Calculated properties

| Crystal | Symmetry | System | Functional | Calculated band gap of the junction's crystal, with spin-orbit coupling [eV] |
|---|---|---|---|---|
| Mg3In2GaAs3Se3 | Pmm2 | donors: 5, acceptors: 5, bias: 0.3 | HSE06 with spin-orbit coupling, on the junction's k-mesh | 1.28 |